First-principles data

compound & symmetry & functional & result \\
\hline
Al$_9$Pt$_2$Gd$_2$Er & Immm & PBE+U & cell volume (28 atoms) 531.4 Å³ \\
Nb$_2$Ti$_4$C$_3$N$_3$ & Pm & DFT-r2SCAN & conventional cell volume (12 atoms) 123.1 Å³ \\
La$_3$Li$_2$C & I4/mmm & DFT-r2SCAN & cell volume (12 atoms) 339.1 Å³ \\
MgZnSe2 & P-4m2 & DFT-PBEsol & unit cell volume 96.95 Å³; number of formula units Z 1 \\
Re$_4$S$_3$Se$_2$Te$_3$ & P3m1 & PBE+D3(BJ) & volume of the unit cell 236.5 Å³; number of formula units Z 1; volume per atom 19.71 Å³ \\
Zn$_2$Si & Fm$\bar{3}$m & revTPSS & cell volume (Z = 4) 192.0 Å³; volume per atom 16.00 Å³ \\
Sn$_2$AuRh$_2$ & P4/mbm & DFT-r2SCAN & cell volume 175.9 Å³; number of atoms in the cell 10 \\
Al$_2$CaGe$_2$ & P$\bar{3}$m1 & revTPSS & unit cell volume 107.0 Å³; number of formula units Z 1 \\
AlB2-type Ga$_2$Ba & P6/mmm & r2SCAN+rVV10 & cell volume V 85.14 Å³; number of formula units Z 1; volume per atom 28.38 Å³ \\
BeCd2Te3 & Cmc21 & DFT-r2SCAN & volume of the conventional unit cell 729.7 Å³; number of formula units Z 4 \\
Mo$_3$Ag & P4/mmm & DFT-PBEsol & unit cell volume 62.91 Å³; number of atoms in the cell 4; volume per atom 15.73 Å³ \\
GaHg$_2$CuS$_4$ & I$\bar{4}$2m & r2SCAN+rVV10 & conventional cell volume 347.7 Å³; number of formula units Z 2 \\
Sn$_2$PbCaTe$_4$ & Imma & DFT-PBEsol & unit-cell volume 1025 Å³; number of atoms in the cell 32 \\
TaNbMo2 & P2/m & DFT-r2SCAN & unit cell volume 66.67 Å³; number of formula units Z 1 \\
Zn$_4$AgInY$_6$ & I4/mmm & DFT-HSE06 & unit cell volume (24 atoms) 574.8 Å³ \\
Zn$_4$Ge$_4$TeSe$_3$ & P3m1 & DFT (LDA) & unit cell volume 232.5 Å³; number of formula units Z 1; volume per atom 19.38 Å³ \\
Cd$_2$NiCo & P4/mmm & OFR2 & volume of the conventional unit cell (Z = 1) 57.33 Å³ \\
CoSrTeO$_6$ & P312 & DFT-r2SCAN & unit cell volume (9 atoms) 119.2 Å³; volume per atom 13.24 Å³ \\
Zn$_3$BaO$_4$ & Cmc2$_1$ & HSEsol & unit cell volume (32 atoms) 420.5 Å³ \\
Lu3RhO & R-3c & PET-OMat-S (machine-learned potential) & unit-cell volume (hexagonal axes, Z = 6) 564.1 Å³ \\
Sr4NiPdAg2 & P-6m2 & DFT-r2SCAN & unit cell volume 272.9 Å³; number of atoms in the cell 8 \\
Hg$_3$Zn$_3$La$_2$Si$_2$ & C2 & DFT-r2SCAN & unit cell volume 420.8 Å³; number of formula units Z 2 \\
CrKH$_3$ & Pm$\bar{3}$m & DFT-r2SCAN & volume of the unit cell (5 atoms) 58.65 Å³ \\
NiSnGe & F-43m & AM05 & volume of the unit cell 210.2 Å³; number of atoms in the cell 12 \\